crystal	space group	case	method	lattice thermal conductivity (a) [W/(m K)]	lattice thermal conductivity (b) [W/(m K)]	lattice thermal conductivity (c) [W/(m K)]
AgCr(PO<sub>4</sub>)<sub>2</sub>	#2	600 K	r2SCAN+U	2.6	3.5	2.4